| Crystal | Space group | Case | Functional | 3rd-order/2nd-order force ratio in percent for thermal displacements with classical statistics | Γ_4ph as a percentage of Γ_total for heat-carrying phonons | Wigner coherence term as a percentage of total κL |
|---|---|---|---|---|---|---|
| MnP2O7 | P21 | at 300 K | r2SCAN+U | 13 | 19 | 6 |